compound, space group, method, result
Ca3BN3, #123, "the study of doping limits (r2SCAN, against HSE06's band edges)", p-type doping limit above the valence-band top -0.10 eV; n-type doping limit below the conduction-band bottom -0.81 eV
Ca11Te9Br4, C2/m, "the study of doping limits (r2SCAN+rVV10, against HSE06's band edges)", p-type doping limit above the valence-band top 0.48 eV; n-type doping limit below the conduction-band bottom -0.71 eV; higher doping limit 0.48 eV
KInO2, #166, "the study of doping limits (r2SCAN, against HSE06's band edges)", p-type doping limit above the valence-band top 0.70 eV; n-type doping limit below the conduction-band bottom -0.52 eV